Simulation summary

With r2SCAN shifted to the HSE06 gap, we obtain for Cu<sub>2</sub>ZrSe<sub>3</sub> in C2/m, monoclinic a computed absorption onset energy minus bandgap of 0.34 eV, a direct absorption edge (α = 10 μm⁻¹) of 2.02 eV, a coefficient of direct absorption for 589 nm light of 11 per μm and an ideal solar cell efficiency for a 0.5 μm thick absorber with direct absorption only of 23.0 %.
Calculations on lithium nickel oxide in P2<sub>1</sub>/c, monoclinic with r2SCAN+U shifted to the HSE06 gap yield a computed absorption onset energy minus bandgap of 0.45 eV, a direct absorption edge (α = 10 μm⁻¹) of 2.69 eV, a coefficient of direct absorption for 589 nm light of 0.00 per μm and an ideal solar cell efficiency for a 0.5 μm thick absorber with direct absorption only of 8.1 %.
With r2SCAN shifted to the HSE06 gap, we obtain for Na<sub>6</sub>PdP<sub>2</sub> in R-3m, rhombohedral a computed absorption onset energy minus bandgap of 0.43 eV, a direct absorption edge (α = 10 μm⁻¹) of 1.90 eV and an ideal solar cell efficiency for a 0.5 μm thick absorber with direct absorption only of 19.4 %.
Calculations on CoCr<sub>2</sub>Ti<sub>3</sub>(PO<sub>4</sub>)<sub>6</sub> in P1, triclinic with r2SCAN+U shifted to the HSE06 gap yield a computed absorption onset energy minus bandgap of 0.03 eV, a direct absorption edge (α = 10 μm⁻¹) of 4.65 eV, a coefficient of direct absorption for 589 nm light of 3.3 per μm and an ideal solar cell efficiency for a 0.5 μm thick absorber with direct absorption only of 19.9 %.
Calculations on Cs2Yb2BiAs in P4mm with r2SCAN+rVV10 shifted to the HSE06 gap yield a computed absorption onset energy minus bandgap of 0.12 eV, a direct absorption edge (α = 10 μm⁻¹) of 1.93 eV, a coefficient of direct absorption for 589 nm light of 18 per μm and an ideal solar cell efficiency for a 0.5 μm thick absorber with direct absorption only of 27.8 %.
Calculations on Ba5In2Sb6 in Pbam with r2SCAN+rVV10 shifted to the HSE06 gap yield a computed absorption onset energy minus bandgap of 0.49 eV, a direct absorption edge (α = 10 μm⁻¹) of 1.63 eV, a coefficient of direct absorption for 589 nm light of 22 per μm and an ideal solar cell efficiency for a 0.5 μm thick absorber with direct absorption only of 9.2 %.
Calculations on C30H32N2O2S2Si2 in P-1 with r2SCAN+rVV10 shifted to the HSE06 gap yield a computed absorption onset energy minus bandgap of 0.00 eV, a direct absorption edge (α = 10 μm⁻¹) of 2.45 eV and a coefficient of direct absorption for 589 nm light of 0.00 per μm.
With r2SCAN+rVV10 shifted to the HSE06 gap, we obtain for Li<sub>4</sub>PmTb<sub>3</sub>Te<sub>8</sub> in R-3m, rhombohedral (remark: 4f levels left out) a computed absorption onset energy minus bandgap of 1.25 eV, a direct absorption edge (α = 10 μm⁻¹) of 2.75 eV, a coefficient of direct absorption for 589 nm light of 0.060 per μm and an ideal solar cell efficiency for a 0.5 μm thick absorber with direct absorption only of 5.7 %.
With r2SCAN+rVV10 shifted to the HSE06 gap, we obtain for K<sub>2</sub>Sb<sub>4</sub>S<sub>7</sub> in C2/c, monoclinic a computed absorption onset energy minus bandgap of 0.32 eV, a direct absorption edge (α = 10 μm⁻¹) of 2.94 eV, a coefficient of direct absorption for 589 nm light of 0.00 per μm and an ideal solar cell efficiency for a 0.5 μm thick absorber with direct absorption only of 12.1 %.
With r2SCAN+rVV10 shifted to the HSE06 gap, we obtain for CsCmSe<sub>2</sub> in R-3m, rhombohedral a computed absorption onset energy minus bandgap of 0.16 eV, a direct absorption edge (α = 10 μm⁻¹) of 3.27 eV, a coefficient of direct absorption for 589 nm light of 0.00 per μm and an ideal solar cell efficiency for a 0.5 μm thick absorber with direct absorption only of 7.5 %.
With r2SCAN+rVV10 shifted to the HSE06 gap, we obtain for PbLa2Br2 in P-3m1 a computed absorption onset energy minus bandgap of 0.34 eV, a direct absorption edge (α = 10 μm⁻¹) of 0.99 eV, a coefficient of direct absorption for 589 nm light of 24 per μm and an ideal solar cell efficiency for a 0.5 μm thick absorber with direct absorption only of 10.8 %.
Calculations on Na<sub>3</sub>Bi<sub>2</sub>ScTe<sub>6</sub> in C2/m, monoclinic with r2SCAN+rVV10 shifted to the HSE06 gap yield a computed absorption onset energy minus bandgap of 0.24 eV, a direct absorption edge (α = 10 μm⁻¹) of 2.33 eV, a coefficient of direct absorption for 589 nm light of 0.00 per μm and an ideal solar cell efficiency for a 0.5 μm thick absorber with direct absorption only of 14.8 %.
With r2SCAN shifted to the HSE06 gap, we obtain for Y<sub>2</sub>UPuO<sub>8</sub> in Pmmm, orthorhombic a computed absorption onset energy minus bandgap of 0.47 eV, a direct absorption edge (α = 10 μm⁻¹) of 3.36 eV, a coefficient of direct absorption for 589 nm light of 0.00 per μm and an ideal solar cell efficiency for a 0.5 μm thick absorber with direct absorption only of 4.3 %.
With r2SCAN shifted to the HSE06 gap, we obtain for SrAg2GeS4 in I222 a computed absorption onset energy minus bandgap of 1.38 eV, a direct absorption edge (α = 10 μm⁻¹) of 3.44 eV, a coefficient of direct absorption for 589 nm light of 0.18 per μm and an ideal solar cell efficiency for a 0.5 μm thick absorber with direct absorption only of 6.7 %.
With r2SCAN+rVV10 shifted to the HSE06 gap, we obtain for UBr4Cl in P-1 a computed absorption onset energy minus bandgap of 0.41 eV, a direct absorption edge (α = 10 μm⁻¹) of 3.50 eV, a coefficient of direct absorption for 589 nm light of 0.00 per μm and an ideal solar cell efficiency for a 0.5 μm thick absorber with direct absorption only of 3.7 %.
With r2SCAN shifted to the HSE06 gap, we obtain for Sr2CuIrO6 in I4/m a computed absorption onset energy minus bandgap of 0.13 eV, a direct absorption edge (α = 10 μm⁻¹) of 2.06 eV, a coefficient of direct absorption for 589 nm light of 19 per μm and an ideal solar cell efficiency for a 0.5 μm thick absorber with direct absorption only of 24.4 %.
Calculations on HgGa<sub>2</sub>TeS<sub>3</sub> in P1, triclinic with r2SCAN+rVV10 shifted to the HSE06 gap yield a computed absorption onset energy minus bandgap of 0.16 eV, a direct absorption edge (α = 10 μm⁻¹) of 3.05 eV, a coefficient of direct absorption for 589 nm light of 0.00 per μm and an ideal solar cell efficiency for a 0.5 μm thick absorber with direct absorption only of 16.5 %.
With r2SCAN+rVV10 shifted to the HSE06 gap, we obtain for Ba2NAt in R-3m a computed absorption onset energy minus bandgap of 0.43 eV, a direct absorption edge (α = 10 μm⁻¹) of 2.95 eV, a coefficient of direct absorption for 589 nm light of 0.15 per μm and an ideal solar cell efficiency for a 0.5 μm thick absorber with direct absorption only of 12.4 %.
With r2SCAN+U shifted to the HSE06 gap, we obtain for FeTe6O13 in P-1 a computed absorption onset energy minus bandgap of 0.04 eV, a direct absorption edge (α = 10 μm⁻¹) of 4.18 eV, a coefficient of direct absorption for 589 nm light of 0.00 per μm and an ideal solar cell efficiency for a 0.5 μm thick absorber with direct absorption only of 4.9 %.
With r2SCAN shifted to the HSE06 gap with spin–orbit coupling, we obtain for RbKPb<sub>2</sub>As<sub>2</sub> in P3m1, trigonal a computed absorption onset energy minus bandgap of 0.07 eV, a direct absorption edge (α = 10 μm⁻¹) of 1.53 eV, a coefficient of direct absorption for 589 nm light of 25 per μm and an ideal solar cell efficiency for a 0.5 μm thick absorber with direct absorption only of 11.1 %.
With r2SCAN+U+rVV10 shifted to the HSE06 gap, we obtain for V<sub>3</sub>SCl<sub>7</sub> in Cm, monoclinic a computed absorption onset energy minus bandgap of 0.08 eV, a direct absorption edge (α = 10 μm⁻¹) of 2.71 eV, a coefficient of direct absorption for 589 nm light of 0.00 per μm and an ideal solar cell efficiency for a 0.5 μm thick absorber with direct absorption only of 9.9 %.
Calculations on K<sub>3</sub>Bi<sub>2</sub>ScS<sub>6</sub> in C2/m, monoclinic with r2SCAN+rVV10 shifted to the HSE06 gap yield a computed absorption onset energy minus bandgap of 0.51 eV, a direct absorption edge (α = 10 μm⁻¹) of 3.18 eV, a coefficient of direct absorption for 589 nm light of 0.00 per μm and an ideal solar cell efficiency for a 0.5 μm thick absorber with direct absorption only of 2.8 %.
Calculations on CoMnAlO<sub>4</sub> in P4<sub>1</sub>22, tetragonal with r2SCAN+U shifted to the HSE06 gap yield a computed absorption onset energy minus bandgap of 0.30 eV, a direct absorption edge (α = 10 μm⁻¹) of 3.47 eV, a coefficient of direct absorption for 589 nm light of 0.34 per μm and an ideal solar cell efficiency for a 0.5 μm thick absorber with direct absorption only of 16.0 %.
Calculations on stannite Cu<sub>2</sub>BeSnS<sub>4</sub> with r2SCAN shifted to the HSE06 gap yield a computed absorption onset energy minus bandgap of 0.01 eV, a direct absorption edge (α = 10 μm⁻¹) of 2.12 eV, a coefficient of direct absorption for 589 nm light of 9.6 per μm and an ideal solar cell efficiency for a 0.5 μm thick absorber with direct absorption only of 32.4 %.